We ran HISS on monoclinic LaIn2BiTe4 in No. 10 and found that its computed Eg^dir is 1.024 eV.
We ran HSEsol on hexagonal Li2Te in No. 194 and found that its computed Eg^dir is 3.174 eV.
We ran DFT (r2SCAN) on orthorhombic Pb3O4 in No. 55 (ε_[100] = +1%, uniaxial) and found that its computed Eg^dir is 1.888 eV.
We ran hybrid DFT (HSE06) on rhombohedral Si2Br in No. 166 (at the lattice parameters of Si2Cl) and found that its computed Eg^dir is 2.309 eV.
When YAgSeS in P3m1 (+1% biaxial strain in the (0001) plane, other dimensions held) is calculated with r2SCANh, the computed Eg^dir is 2.752 eV.
When tetragonal K2CdGeSe4 in No. 82 is calculated with DFT (r2SCAN), the computed Eg^dir is 2.055 eV.
We ran hybrid DFT (HSE06) on orthorhombic SnSi3 in No. 59 ((010) in-plane biaxial strain of -1.5%) and found that its computed Eg^dir is 0.760 eV, its strain energy per atom is 5.866 meV per atom and its average in-plane stress (σxx + σyy)/2 (tensile > 0) is -2.720 GPa.
We ran hybrid DFT (HSE06) on Zr4Ru8SnGe3 in Pm-3m and found that its computed Eg^dir is 0.620 eV.
When rhombohedral GaAl3SbAs3 in No. 160 (ε_[1-100] = -3.6%, uniaxial) is calculated with hybrid DFT (HSE06), the computed Eg^dir is 1.175 eV, the strain energy per atom is 11.06 meV per atom and the σ_uniaxial (tensile > 0) is -3.978 GPa.
We ran hybrid DFT (HSE06) on monoclinic Pb5HgSe6 in No. 12 ((001) in-plane biaxial strain of -1.5%) and found that its computed Eg^dir is 1.184 eV, its strain energy per atom is 2.979 meV per atom and its average in-plane stress (σxx + σyy)/2 (tensile > 0) is -1.049 GPa.
We ran HSE06+D3 on triclinic C13H12N2O2 in No. 2 ((001) in-plane biaxial strain of +0.8%) and found that its computed Eg^dir is 3.724 eV, its direction-averaged hole mass mh (harmonic mean) is 4.641 m₀, its strain energy per atom is -0.160 meV per atom and its average in-plane stress (σxx + σyy)/2 (tensile > 0) is 0.105 GPa.
When Hg3Mg3S5Te in P3m1 is calculated with r2SCAN0, the computed Eg^dir is 0.964 eV.
We ran r2SCAN0 on monoclinic LuInSe2 in No. 8 and found that its computed Eg^dir is 3.197 eV.
When AgGaSe2 (I-42d) is measured, the band gap is 1.83 eV. When orthorhombic AgGaSe2 in No. 72 is calculated with mTASK, the computed Eg^dir is 2.200 eV.
When the (0 1 0) surface of monoclinic LaScNiS3 in No. 11 (film thickness 5.6 Å) is calculated with hybrid DFT (HSE06), the computed Eg^dir is 0.444 eV.
When HgCd3SeTe3 in R3m is calculated with hybrid DFT (HSE06), the computed Eg^dir is 0.501 eV and the direction-averaged hole mass mh (harmonic mean) is 0.168 m₀.
We ran vdW-DF3-opt1 on tetragonal Rb2HfIBr5 in No. 107 (strained +0.75% in shear between [110] and [001]) and found that its computed Eg^dir is 2.555 eV.
We ran QSGW on rhombohedral GeHfO3 in No. 160 and found that its computed Eg^dir is 6.049 eV.
We ran sX-LDA on a slab model of the (100) surface of TlHF2 (~9 Å thick, indexed on the ordered crystal's axes, outermost F replaced by Br) and found that its computed Eg^dir is 3.018 eV.
When RbHg2ScTe4 in I222 is calculated with rSCAN, the computed Eg^dir is 1.851 eV.
Measurements on unstrained SnO2 (P42/mnm) find a band gap of 3.64 eV. When cassiterite (SnO2) ((100) in-plane biaxial strain of -2.25%, no out-of-plane cell relaxation) is calculated with HSEsol, the computed Eg^dir is 3.387 eV.
We ran HISS+SOC on trigonal Th2N2Se in No. 164 (ε_[1-100] = -1%, uniaxial) and found that its computed Eg^dir is 2.875 eV.
When orthorhombic C3H5As3O8 in No. 36 is calculated with HISS, the computed Eg^dir is 4.081 eV.
We ran hybrid DFT (HSE06) on α-RbN3 and found that its computed Eg^dir is 5.529 eV.
When monoclinic IrAuS4 in No. 10 ((001) in-plane biaxial strain of +2.25%, no out-of-plane cell relaxation) is calculated with hybrid DFT (HSE06), the computed Eg^dir is 1.639 eV, the direction-averaged hole mass mh (harmonic mean) is 0.730 m₀, the strain energy per atom is 12.60 meV per atom and the average in-plane stress (σxx + σyy)/2 (tensile > 0) is 4.531 GPa.
We ran hybrid DFT (HSE06) on RbLiCdO2 in C2/m and found that its computed Eg^dir is 2.687 eV.
When CO2-III in No. 64 is calculated with HSE06+D3, the computed Eg^dir is 8.759 eV and the direction-averaged hole mass mh (harmonic mean) is 2.993 m₀.
We ran TM on triclinic C12H16NiO2Se8 in No. 2 and found that its computed Eg^dir is 0.350 eV.
When trigonal ScAl3N4 in No. 156 ((0001) in-plane biaxial strain of +1%, no out-of-plane cell relaxation) is calculated with DFT (r2SCAN), the computed Eg^dir is 3.412 eV.
We ran r2SCAN+D3(BJ) on orthorhombic CBrN in No. 59 ((010) in-plane biaxial strain of +1.6%, no out-of-plane cell relaxation) and found that its computed Eg^dir is 5.480 eV.
When monoclinic Na2TlInBr4 in No. 10 (ε_[100] = -3%, uniaxial) is calculated with N12, the computed Eg^dir is 2.686 eV.
When orthorhombic K2Na2TiTe4 in No. 21 ((100) in-plane biaxial strain of +1%) is calculated with HISS, the computed Eg^dir is 2.583 eV, the strain energy per atom is 0.353 meV per atom and the average in-plane stress (σxx + σyy)/2 (tensile > 0) is 0.134 GPa.